Calculated properties

We ran r2SCAN meta-GGA on a dilute P solute in ZrTiN2 (P4/mmm) (remark: it replaces N; with a chemical potential of -2.92 eV for the replaced atom) and found that its solution energy relative to the elemental solute is 0.05 eV. When a dilute Ca solute in Ti5MoN6 (C2/m) is calculated with r2SCAN meta-GGA (remark: it replaces Ti; with a chemical potential of -2.8 eV for the replaced atom), the solution energy relative to the elemental solute is -1.11 eV. When a dilute Mg solute in Pd8Te (I4/mmm) is calculated with r2SCAN meta-GGA (remark: it replaces Te; with a chemical potential of -1.25 eV for the replaced atom), the solution energy relative to the elemental solute is -2.21 eV. We ran r²SCAN+rVV10 on a dilute Al dopant in graphite (C) (P6_3/mmc) (remark: it replaces C) and found that its solution energy relative to the elemental solute is 5.96 eV, its solution enthalpy at the solid solubility limit is 6.35 eV, its solute-induced volume change is 7.8 Å³ per solute atom and its vacancy–solute binding energy at the most strongly binding neighbor site is 7.97 eV. When a dilute Pd dopant in Tb4Sb3 (I-43d) is calculated with r²SCAN+rVV10 (remark: it replaces Sb; with a chemical potential of -2.51 eV for the replaced atom), the solution energy relative to the elemental solute is -1.09 eV. We ran r2SCAN meta-GGA on a dilute Pd dopant in YAg2Si2 (I4/mmm) (remark: it replaces Ag; with a chemical potential of -0.08 eV for the replaced atom) and found that its solution energy relative to the elemental solute is -1.52 eV.